Simulation summary

- LaVS4 in I41/a: optPBE-vdW frequency of the lowest Γ-point optical mode (negative values denote imaginary frequencies) 44.04 1/cm